Compound  Symmetry  System  Functional  Remark  Photodiode electron mobility μ<sub>n</sub> [cm²/(V s)]
CdGa<sub>4</sub>Sb<sub>4</sub>Se  R3m  wavelength: 940, thickness: 600, diameter: 5, bias: 1.2, gap: HSE06, bands: hse06, hole mobility: 45  AMSET (on HSE06's bands)  with an input set by hand  7299.1